Computed values

monoclinic CaMnSe$_2$O$_8$ (space group C2/m, No. 12), on the lattice of CaMnS2O8; CHGNet 0.3.0 (machine-learned potential); lowest optical phonon at the zone centre (negative if imaginary) -83.67 cm⁻¹